Calculated properties

| compound | symmetry | theory | result |
|---|---|---|---|
| Mg2ZrZn | Pmma | r2SCAN meta-GGA | volume of the conventional unit cell 159.3 Å³; number of formula units Z 2 |
| CsInI2 | R-3m | DFT (PBEsol) | volume of the conventional unit cell (hexagonal axes) 567.0 Å³; number of formula units Z 3 |
| Al4In4Te2Se3S3 | P3m1 | PBE+D3(BJ)+SOC | volume of the conventional unit cell 429.3 Å³; number of formula units Z 1 |
| NaLi7Se4 | P-43m | DFT-LDA | volume of the conventional unit cell 217.2 Å³; number of formula units Z 1 |